Computed values

| compound | space group | functional | result |
|---|---|---|---|
| RuCu4 | I4/mmm | PET-MAD-S 1.6 (machine-learned potential) | unit cell volume 120.2 Å³; number of atoms in the cell 10; volume per atom 12.02 Å³ |
| Rb2LaNdS4 | P2/m | r²SCAN+rVV10 | unit cell volume (8 atoms) 237.7 Å³ |